Simulation summary

Ba2HfS2Se2 in I4/mmm by r²SCAN => conventional cell volume (Z = 2) 404.8 Å³
CrZn3P4 in P1 by r2SCAN+rVV10 => conventional cell volume 1298 Å³, number of atoms in the cell 80
CdHg4Se4Te in I-4m2 by PET-OMat-S (machine-learned potential) => unit cell volume 636.4 Å³, number of formula units Z 2, volume per atom 31.82 Å³
HgBiSb in P3m1 by r2SCAN+rVV10 => unit cell volume 90.99 Å³, number of atoms in the cell 3